Simulation summary

G0W0 with the Bethe-Salpeter equation (from r2SCAN) run on SrCaTa2Nb2O12 [P-3] finished: calculated G0W0+BSE optical gap = 5.04 eV, lowest zero-momentum exciton energy EX (G0W0/BSE) = 5.04 eV, calculated exciton binding energy included in the optical gap = 1.20 eV
G0W0 with the Bethe-Salpeter equation (from r2SCAN) run on sinhalite (MgAlBO4) finished: calculated G0W0+BSE optical gap = 9.30 eV, lowest zero-momentum exciton energy EX (G0W0/BSE) = 9.39 eV, calculated exciton binding energy included in the optical gap = 0.69 eV
G0W0 with the Bethe-Salpeter equation (from r2SCAN) run on Rb2CdO2 [Pbcn, #60] finished: calculated G0W0+BSE optical gap = 2.77 eV, lowest zero-momentum exciton energy EX (G0W0/BSE) = 2.82 eV, calculated exciton binding energy included in the optical gap = 0.43 eV